Calculated properties

Task: estimate the r²SCAN result for tetragonal Lu2Ge2O7.
Answer: field gradient Vzz (Lu) 15.3 ×10²¹ V/m², field gradient's asymmetry (Lu) 0.82, quadrupole coupling size (Lu) 1289 MHz, highest NQR line (Lu) 257 MHz, field gradient Vzz (Ge) -8.23 ×10²¹ V/m² and field gradient's asymmetry (Ge) 0.46

Q: What does r²SCAN+rVV10 give for Sb3AsS6 (P21/m)?
A: The field gradient Vzz (As) is -12.5 ×10²¹ V/m², the field gradient's asymmetry (As) is 0.09, the quadrupole coupling size (As) is 94.3 MHz and the highest NQR line (As) is 47.2 MHz.

Task: estimate the r²SCAN result for La4Co2Ag5 (P2/m, No. 10).
Answer: field gradient Vzz (Co) 4.01 ×10²¹ V/m², field gradient's asymmetry (Co) 0.74, quadrupole coupling size (Co) 40.7 MHz and highest NQR line (Co) 8.22 MHz

Task: estimate the r²SCAN+rVV10 result for Y5ZnTe4 (I4/m, No. 87).
Answer: field gradient Vzz (Zn) -0.47 ×10²¹ V/m², field gradient's asymmetry (Zn) 0.00, quadrupole coupling size (Zn) 1.38 MHz, highest NQR line (Zn) 0.413 MHz, field gradient Vzz (Te) 4.90 ×10²¹ V/m² and field gradient's asymmetry (Te) 0.46

Q: What does r²SCAN give for Co2RhIr3 (R-3m, No. 166)?
A: The field gradient Vzz (Rh) is -1.81 ×10²¹ V/m² and the field gradient's asymmetry (Rh) is 0.00.

Q: What does r²SCAN give for LiTa3Ir4Sb4 (I-42m, No. 121)?
A: The field gradient Vzz (Li) is 0.018 ×10²¹ V/m², the field gradient's asymmetry (Li) is 0.00, the quadrupole coupling size (Li) is 0.018 MHz and the highest NQR line (Li) is 0.009 MHz.

Q: What does r²SCAN give for Ga2P3O9F3 (P63/m, No. 176)?
A: The field gradient Vzz (Ga) is 1.03 ×10²¹ V/m², the field gradient's asymmetry (Ga) is 0.00, the quadrupole coupling size (Ga) is 4.28 MHz, the highest NQR line (Ga) is 2.14 MHz, the field gradient Vzz (P) is 4.45 ×10²¹ V/m² and the field gradient's asymmetry (P) is 0.18.

Q: What does r²SCAN give for LaIrAuSn2 (P21/m)?
A: The field gradient Vzz (La) is 5.86 ×10²¹ V/m², the field gradient's asymmetry (La) is 0.05, the quadrupole coupling size (La) is 29.2 MHz and the highest NQR line (La) is 6.26 MHz.